Calculated properties

PET-MAD-S 1.6+D3(BJ) (machine-learned potential) predicts that GaTe (P63mc) has a unit cell volume of 483.9 Å³ and a number of atoms in the cell of 16.